According to r2SCAN, the titanium indium boride Ti₂InB (P6₃/mmc, no. 194) has a unit cell volume (Z = 2) of 129.7 Å³ and a volume per atom of 16.21 Å³. According to PBE, ordered In₀.₅Sc₀.₂₅Al₀.₂₅N (Cm, no. 8) has a unit cell volume of 227.6 Å³ and a number of atoms in the cell of 16. According to r²SCAN+rVV10, the Sr-Pd-Al compound SrPdAl₃ (I4mm, no. 107) has a unit cell volume (10 atoms) of 207.3 Å³. According to LDA, zinc-blende GeC (F-43m) has a unit cell volume (8 atoms) of 93.91 Å³. According to PBEsol, KInP (P-1) (remark: doubtful: it relaxed to a cell whose proportions differ from the given one's by over 8%) has a unit cell volume of 170.4 Å³ and a number of formula units Z of 2. According to PBEsol, Pb₄ZnS₄Te (I4/m, no. 87) has a unit cell volume (20 atoms) of 504.5 Å³ and a volume per atom of 25.23 Å³. At the r2SCAN level, the barium cadmium americium oxide Ba₂CdAmO₆ (Fm3̄m, no. 225) shows a unit cell volume of 631.2 Å³, a number of atoms in the cell of 40 and a volume per atom of 15.78 Å³. According to r2SCAN, Heusler TiNi₂Sn has a unit cell volume (Z = 4) of 223.7 Å³. At the PBEsol level, BaLaS₂F (P4/nmm, no. 129) shows a unit cell volume of 251.3 Å³ and a number of atoms in the cell of 10. According to AM05, the magnesium silver zirconium selenide MgAg₂ZrSe₄ (I4̄, no. 82) has a unit cell volume (Z = 2) of 429.6 Å³ and a volume per atom of 26.85 Å³. At the PET-OMAD-S (machine-learned potential) level, V3GaC2 (P63/mmc) shows a unit cell volume of 127.8 Å³ and a number of atoms in the cell of 12. According to rev-vdW-DF2, Mg2ScAu (F-43m) has a unit cell volume of 309.2 Å³ and a number of formula units Z of 4. According to HISS, PdMn7 (Fm-3m) (remark: doubtful) has a unit cell volume (Z = 4) of 576.6 Å³ and a volume per atom of 18.02 Å³. At the PBEsol level, pyrolusite (manganese dioxide) (remark: not the ground state) shows a unit cell volume (6 atoms) of 55.22 Å³. According to r2SCAN, the Co-Zn compound Co₄Zn₅ (I4/mmm, no. 139) has a unit cell volume of 221.0 Å³, a number of atoms in the cell of 18 and a volume per atom of 12.28 Å³. According to rMS-RPBEl, the thallium ytterbium chloride Tl₂YbCl₄ (I4/mmm, no. 139) has a unit cell volume (14 atoms) of 477.7 Å³. At the r²SCAN+SOC level, the Zn-Sc-Hf compound ZnSc₂Hf (P4/mmm, no. 123) shows a unit cell volume (Z = 1) of 83.45 Å³. At the PBEsol level, HfTi2Cu3 (P-3m1) shows a unit cell volume (6 atoms) of 89.35 Å³ and a volume per atom of 14.89 Å³. At the r²SCAN+rVV10 level, Cs₂As₂Te₅ (P1̄, no. 2) shows a unit cell volume of 351.4 Å³, a number of atoms in the cell of 9 and a volume per atom of 39.04 Å³. According to LDA, CuGeSSe (Pm, no. 6) has a unit cell volume (Z = 2) of 147.0 Å³. At the r2SCAN level, the lutetium germanide LuGe₂ (Cmmm, no. 65) shows a unit cell volume of 240.6 Å³ and a number of formula units Z of 4. At the r2SCAN level, Sc2S (P63mc) shows a unit cell volume (6 atoms) of 124.2 Å³. According to vdW-DF3-opt1, WS₂O (Cmme, no. 67) has a unit cell volume of 361.9 Å³ and a number of atoms in the cell of 16. At the PET-OMAD-S+D3(BJ) (machine-learned potential) level, the zirconium tin sulfide ZrSn₄S₁₀ (C2/m, no. 12) shows a unit cell volume of 630.4 Å³, a number of atoms in the cell of 30 and a volume per atom of 21.01 Å³.